Calculated properties

When HfRhIr₂ (#123) is calculated with r²SCAN, the conventional cell volume is 60.84 Å³ and the number of atoms in the cell is 4.
When MgC2 (C2/m) is calculated with WC, the conventional cell volume is 144.3 Å³ and the number of atoms in the cell is 12.
When ZnH₂P₂O₅ (#80) is calculated with GGA-PBE, the conventional cell volume (40 atoms) is 1212 Å³.
We ran SevenNet-0 (machine-learned potential) on PrRu₃B₂ (#191) and found that its conventional cell volume is 82.44 Å³ and its number of atoms in the cell is 6.
We ran r²SCAN on Ba₃In₂WO₉ (#164) and found that its conventional cell volume (15 atoms) is 216.9 Å³.
We ran r²SCAN on SnSi₄C₂Ge₃ (#44) and found that its conventional cell volume is 346.0 Å³ and its number of formula units Z is 2.
We ran vdW-DF-cx on zirconium(I) bromide (#166) and found that its conventional cell volume (hexagonal axes, 12 atoms) is 291.9 Å³.
When CsClF₆ (#148) is calculated with r²SCAN, the conventional cell volume (hexagonal axes, 24 atoms) is 404.9 Å³.
When HfZnSi2 (C2/m) is calculated with r²SCAN, the conventional cell volume is 2022 Å³ and the number of formula units Z is 32.
When Ba₂ReO₄ (#139) is calculated with HSE06, the conventional cell volume is 216.7 Å³ and the number of formula units Z is 2.
When Zr₂V₃Ni (#194) is calculated with r²SCAN, the conventional cell volume (12 atoms) is 190.1 Å³ and the volume per atom is 15.84 Å³.
We ran HSE06 on Sc2PbSb (R-3m) and found that its conventional cell volume (hexagonal axes, Z = 3) is 310.2 Å³.